Computed values

## NbP (P-6m2, #187)
GGA-PBEsol results
unit-cell volume (2 atoms): 31.18 Å³

## FeTiB2O6 (P-1, #2)
r2SCAN+U results
volume of the conventional unit cell (20 atoms): 205.4 Å³